At the r2SCAN+rVV10 level, intermetallic Pd2In (space group Pnma, #62) shows a net magnetic moment μ of 0.00 Bohr magnetons per atom.
At the r2SCAN level, the 119Sn Mössbauer spectrum of Sr2AlSn2 (space group Ibam) shows a Sn isomer shift δ (vs. CaSnO3 or SnO2) of 2.02 mm/s, a quadrupole splitting ΔEQ of Sn of 0.29 mm/s, an EFG Vzz (Sn) of -3.11 ×10²¹ V/m² and an asymmetry parameter of the electric field gradient at Sn of 0.86.
According to r2SCAN+rVV10, C12H12Br2MnN4O2 (space group C2/c, #15) has a mean atomic volume of 10.9 Å^3/atom.
At the r2SCAN level, Li2TaBiO6 (lithium tantalum bismuth oxide) (space group R3, #146) ((0001) plane strained biaxially by +1.5%) shows a lowest zone-center optical phonon frequency (negative if imaginary) of 158.7 cm^-1, a mean clamped-ion dielectric constant of 5.348, a directionally averaged long-wavelength refractive index of 2.312 and a birefringence (ne − no) of 0.062.